First-principles data

1. TaNbAsO7F [Amm2]: SevenNet-l3i5 (machine-learned potential) cell volume V (Z = 2) 257.2 Å³
2. Zr6Au2O [Fm-3m]: r²SCAN cell volume V 688.3 Å³, number of atoms in the cell 36
3. Hg2Tl7 [P-3m1]: r²SCAN+rVV10 cell volume V (9 atoms) 255.7 Å³
4. FeVO4 (iron vanadate) [Cmcm]: r²SCAN+U cell volume V (24 atoms) 286.6 Å³, volume per atom 11.94 Å³
5. Sc2PtPdGa2 [P-6m2]: r²SCAN cell volume V (Z = 1) 102.5 Å³
6. ordered In0.6Ga0.4P [R3m]: DFT-LDA cell volume V (hexagonal axes, 30 atoms) 684.2 Å³
7. Heusler Pd2MnSn: rVV10 cell volume V 270.1 Å³, number of formula units Z 4
8. Ta3Nb5Au2 [Amm2]: r²SCAN cell volume V 356.1 Å³, number of atoms in the cell 20, volume per atom 17.81 Å³
9. Ga4AlN2P3 [Cm]: SevenNet-l3i5 (machine-learned potential) cell volume V 341.1 Å³, number of atoms in the cell 20, volume per atom 17.06 Å³
10. HgZn3Se3Te [P3m1]: DFT-LDA cell volume V 193.5 Å³, number of formula units Z 1
11. Cd2ZnTe3 [I-4m2]: GGA-PBEsol cell volume V (12 atoms) 384.3 Å³
12. triclinic thallium antimony sulfide: r²SCAN+rVV10 cell volume V (Z = 4) 427.5 Å³